Calculated properties

Compound; Symmetry; System; Theory; Remark; Electronic specific heat coefficient [mJ/(mol K²)]; measured
tetragonal La2AgNi3As4; P-4m2, no. 115; -; PBEsol+DMFT; -; 9.85; -
rhombohedral CoPtNiAl(11-20) surface; R3m, no. 160; slab thickness = 4.0 Å; PBEsol+DMFT; -; 78.16; -
cubic Pd3Cd; Pm-3m, no. 221; -; PBEsol+DMFT; -; 6.560; -
tetragonal ZrTiLiIn; P4mm, no. 99; -; PBEsol+DMFT; -; 3.800; -
orthorhombic ordered W0.5Mo0.5Ge2; Cmmm, no. 65; -; PBEsol+DMFT; -; 1.563; -
tetragonal Fe4HfSi3; P4/mmm, no. 123; -; PBEsol+DMFT; -; 7.560; -
tetragonal ordered NiS0.5Se0.5; P42/mcm, no. 132; -; PBEsol+DMFT; -; 7.146; -
B2 iron monoaluminide (FeAl); -; +0.8% biaxial strain parallel to (111); PBEsol+DMFT; -; 11.478; -
tetragonal ZrCoZn5; P4/mmm, no. 123; -2.4% biaxial strain parallel to (001); PBEsol+DMFT; -; 14.777; -
monoclinic Nb2WMo6(100) surface; C2/m, no. 12; slab thickness = 12.1 Å; PBEsol+DMFT; -; 14.418; -
rock-salt titanium carbide (TiC); -; +1% uniaxial strain parallel to [110]; PBEsol+DMFT; -; 0.694; unstrained TiC (B1 (NaCl type), Fm-3m): Sommerfeld coefficient = 0.51 mJ/(mol K²)
rhombohedral Sc2FeCo3; R-3m, no. 166; +0.8% biaxial strain parallel to (0001); PBEsol+DMFT; -; 48.078; -
TiRuPtAl; I-4m2; -; PBEsol+DMFT; -; 2.708; -
WFeRu6; P4/mmm; +1.12% shear strain between [001] and [110]; PBEsol+DMFT; not the ground state; 39.168; -
Heusler TiRu2Ga; Fm-3m; -; PBEsol+DMFT; -; 9.236; -
rhombohedral NbReS4; R3m, no. 160; -; PBEsol+DMFT; -; 11.532; -